Calculated properties

We ran AFQMC on cohesion (with the RPA's size correction) on rhombohedral BiAlO3 and found that its atomisation energy per atom calculated with AFQMC is 5.17 eV per atom and its relative correlation contribution to the cohesive energy is 46 %.
We ran AFQMC on cohesion (with the RPA's size correction) on Ag2GaAlS4 (I-4) and found that its atomisation energy per atom calculated with AFQMC is 3.844 eV per atom and its relative correlation contribution to the cohesive energy is 40 %.
We ran AFQMC on cohesion (with the RPA's size correction) on NaBeAsO4 (#82) and found that its atomisation energy per atom calculated with AFQMC is 4.82 eV per atom and its relative correlation contribution to the cohesive energy is 38 %.